Computed values

Within r²SCAN+U+rVV10, AgBr6Mn2Rb (C2/c) is found to have a Br 4p PDOS per atom integrated over occupied states of 5.6 and a normalized first moment of the occupied Br 4p projected density of states about the VBM of -1.85 eV.

Within r2SCAN, AsBi25O39 (P1) is found to have a Bi 6s PDOS per atom integrated over occupied states of 1.7, a centre of gravity of the occupied Bi 6s states with respect to the Fermi energy of -11.16 eV, a Bi 6p PDOS per atom integrated over occupied states of 1.4, a centre of gravity of the occupied Bi 6p states with respect to the Fermi energy of -6.13 eV, an As 4s PDOS per atom integrated over occupied states of 0.5 and a centre of gravity of the occupied As 4s states with respect to the Fermi energy of -11.33 eV.

IrLaZn (Pnma) was studied in r2SCAN, where its La 5d PDOS per atom integrated over occupied states equals 2.4, its centre of gravity of the occupied La 5d states with respect to the Fermi energy equals -2.76 eV, its La 4f PDOS per atom integrated over occupied states equals 0.2, its centre of gravity of the occupied La 4f states with respect to the Fermi energy equals -1.90 eV, its Ir 5d PDOS per atom integrated over occupied states equals 8.2 and its centre of gravity of the occupied Ir 5d states with respect to the Fermi energy equals -2.30 eV.

Within r2SCAN, CoRuSe4 (P21/c) is found to have a Co 3d PDOS per atom integrated over occupied states of 7.8, a centre of gravity of the occupied Co 3d states with respect to the Fermi energy of -1.87 eV, a Ru 4d PDOS per atom integrated over occupied states of 7.2, a centre of gravity of the occupied Ru 4d states with respect to the Fermi energy of -2.49 eV, a Se 4p PDOS per atom integrated over occupied states of 4.2 and a centre of gravity of the occupied Se 4p states with respect to the Fermi energy of -4.57 eV.

Within r2SCAN, KLiO6P2 (C2/c) is found to have a K 3p PDOS per atom integrated over occupied states of 6.0, a normalized first moment of the occupied K 3p projected density of states about the VBM of -10.64 eV, a P 3p PDOS per atom integrated over occupied states of 1.2, a normalized first moment of the occupied P 3p projected density of states about the VBM of -5.29 eV, an O 2p PDOS per atom integrated over occupied states of 5.1 and a normalized first moment of the occupied O 2p projected density of states about the VBM of -2.56 eV.

Within r²SCAN+U, NiO3Yb perovskite (P21/c) is found to have an O 2p PDOS per atom integrated over occupied states of 5.0 and a normalized first moment of the occupied O 2p projected density of states about the VBM of -3.05 eV.

AlPd6Te (P4/mmm) was studied in r2SCAN, where its Te 5p PDOS per atom integrated over occupied states equals 3.8 and its centre of gravity of the occupied Te 5p states with respect to the Fermi energy equals -5.38 eV.

NpSn3 (Pm-3m) was studied in r2SCAN, where its Sn 5p PDOS per atom integrated over occupied states equals 2.4 and its centre of gravity of the occupied Sn 5p states with respect to the Fermi energy equals -3.15 eV.

Within r2SCAN, GdSiO3(OH) (P21/c) is found to have a Gd 5d PDOS per atom integrated over occupied states of 1.1, a normalized first moment of the occupied Gd 5d projected density of states about the VBM of -2.87 eV, a Gd 4f PDOS per atom integrated over occupied states of 7.1, a normalized first moment of the occupied Gd 4f projected density of states about the VBM of -2.19 eV, a H 1s PDOS per atom integrated over occupied states of 0.3 and a normalized first moment of the occupied H 1s projected density of states about the VBM of -7.17 eV.

MoO2(OH)2·H2O (Pc) was studied in r²SCAN+rVV10, where its Mo 4d PDOS per atom integrated over occupied states equals 3.4, its normalized first moment of the occupied Mo 4d projected density of states about the VBM equals -4.01 eV, its O 2p PDOS per atom integrated over occupied states equals 4.8, its normalized first moment of the occupied O 2p projected density of states about the VBM equals -2.54 eV, its H 1s PDOS per atom integrated over occupied states equals 0.3 and its normalized first moment of the occupied H 1s projected density of states about the VBM equals -5.96 eV.

Within r2SCAN, Hf3Co8In (P3m1) is found to have an In 5p PDOS per atom integrated over occupied states of 2.7 and a centre of gravity of the occupied In 5p states with respect to the Fermi energy of -3.77 eV.

Ge2O7Tl6 (P-3) was studied in r2SCAN, where its Ge 4p PDOS per atom integrated over occupied states equals 1.0, its normalized first moment of the occupied Ge 4p projected density of states about the VBM equals -4.71 eV, its O 2p PDOS per atom integrated over occupied states equals 5.0 and its normalized first moment of the occupied O 2p projected density of states about the VBM equals -3.08 eV.

C17H10F6N2NiOS2 (P-1) was studied in r²SCAN+rVV10, where its C 2p PDOS per atom integrated over occupied states equals 2.6, its normalized first moment of the occupied C 2p projected density of states about the VBM equals -5.46 eV, its O 2p PDOS per atom integrated over occupied states equals 4.6, its normalized first moment of the occupied O 2p projected density of states about the VBM equals -3.74 eV, its S 3p PDOS per atom integrated over occupied states equals 4.2 and its normalized first moment of the occupied S 3p projected density of states about the VBM equals -2.96 eV.

C20H12Cd3N2O12 (P-1) was studied in r²SCAN+rVV10, where its N 2p PDOS per atom integrated over occupied states equals 3.7, its normalized first moment of the occupied N 2p projected density of states about the VBM equals -5.48 eV, its H 1s PDOS per atom integrated over occupied states equals 0.6, its normalized first moment of the occupied H 1s projected density of states about the VBM equals -5.89 eV, its Cd 4d PDOS per atom integrated over occupied states equals 10 and its normalized first moment of the occupied Cd 4d projected density of states about the VBM equals -6.95 eV.

LaPdP (P63/mmc) was studied in r2SCAN, where its La 5d PDOS per atom integrated over occupied states equals 2.0, its centre of gravity of the occupied La 5d states with respect to the Fermi energy equals -3.26 eV, its La 4f PDOS per atom integrated over occupied states equals 0.2, its centre of gravity of the occupied La 4f states with respect to the Fermi energy equals -2.37 eV, its Pd 4d PDOS per atom integrated over occupied states equals 9.2 and its centre of gravity of the occupied Pd 4d states with respect to the Fermi energy equals -3.79 eV.

Within r²SCAN+rVV10, AcAgCaTe3 (P21/m) is found to have an Ag 4d PDOS per atom integrated over occupied states of 9.9, a normalized first moment of the occupied Ag 4d projected density of states about the VBM of -4.16 eV, an Ac 6d PDOS per atom integrated over occupied states of 1.9, an Ac 5f PDOS per atom integrated over occupied states of 0.5, a normalized first moment of the occupied Ac 5f projected density of states about the VBM of -2.79 eV and a Te 5s PDOS per atom integrated over occupied states of 1.7.